Computed values

1. P41212 SiO2(101) on R-3 CaPtF6(01-12): r2SCAN+rVV10 shortest distance across the interface 1.61 Å
2. film of NdSF(001) [P4/nmm] on SiC(100) [F4̄3m]: r2SCAN+rVV10 shortest distance across the interface 1.80 Å